Simulation summary

Calculations on PaCo5P2 (Immm) with r2SCAN yield an electrons per atom (filled shells, P 3p) of 3.5 and a band centre from the Fermi level (filled shells, P 3p) of -5.63 eV.
With r2SCAN + SOC, we obtain for electrons in BiSiSe3 (R-3) (remark: The undoped crystal's own electrons and holes change the coefficient by 10 μV/K or more up to 10¹⁸ per cm³ at 600 K and up to 10¹⁹ at 900 K, and the second set's often at heavier doping and lower temperature too. Those values hang on the gap, and on giving electrons and holes the same relaxation time. r2SCAN usually makes a gap too narrow. HSE06 gives these bands a gap of 0.72 eV) a highest power factor over relaxation time (300 K) of 5.6 ×10¹⁰ W/(m K² s), a highest power factor over relaxation time (600 K) of 13 ×10¹⁰ W/(m K² s) and a highest power factor over relaxation time (900 K) of 20 ×10¹⁰ W/(m K² s).
With r2SCAN, we obtain for TaNb₂Ga (P4/mmm) a phonon-limited resistivity at 300 K of 21.6 μΩ cm.
With HSE06, we obtain for chromium(VI) fluoride (CrF₆) (R3̄) (under 6 GPa) a theoretical smallest direct gap of 3.020 eV.
Calculations on RbNdSe₂ (R3̄m) with r2SCAN+rVV10 yield an isochoric specific heat at 298 K of 0.251 J/(g K).
Calculations on TiNb₂Mo₆ (P1̄) with r2SCAN yield an elastic constant (C44) of 95.9 GPa, an elastic constant (C55) of 105 GPa, an elastic constant (C66) of 103 GPa, an elastic constant (C14) of 1.1 GPa, an elastic constant (C15) of 0.7 GPa and an elastic constant (C16) of 0.1 GPa.
With r2SCAN+rVV10, we obtain for amorphous Zr₃₀Hf₃.₃O₆₆.₇ (remark: a learned potential made the glass; this method failed its lab check; its conductivities tend to be low) a Allen-Feldman thermal conductivity (100 K) of 0.486 W/(m K), a Allen-Feldman thermal conductivity (150 K) of 0.704 W/(m K), a Allen-Feldman thermal conductivity (200 K) of 0.860 W/(m K), a Allen-Feldman thermal conductivity (250 K) of 0.969 W/(m K), a Allen-Feldman thermal conductivity (400 K) of 1.14 W/(m K) and a Allen-Feldman thermal conductivity (500 K) of 1.19 W/(m K).
With r2SCAN+rVV10, we obtain for BaAgSeBr (R3̄m) a hole mass (in the ab plane) of 1.6 m_e and a hole mass (along c) of 16 m_e.